Computed values

## WMoSeS3 (space group P3m1, #156)
r2SCAN+rVV10 shifted to the HSE06 gap results
computed E_onset − Eg: 0.87 eV
E_onset (direct absorption, α = 10/μm): 2.11 eV
α_direct at λ = 589 nm: 9.6 per μm
maximum theoretical PV efficiency for a 0.5-micrometer-thick absorber (direct absorption only): 12.3 %

## Sr2Te3O8 (space group C2/c, #15), mobile electrons
HSE06 with spin–orbit coupling results
thermopower at 300 K for a doping level of 1e+18 cm⁻³: -634 μV/K
thermopower at 300 K for a doping level of 1e+19 cm⁻³: -436 μV/K
thermopower at 300 K for a doping level of 1e+20 cm⁻³: -241 μV/K

## Au2Am(SO4)4 (space group C2/m, #12)
DFT (r2SCAN) results
magnetization: 0.25 T

## Fe3Pb4 (space group C2/m, #12)
DFT (PBEsol) results
computed bandgap: 0.00 eV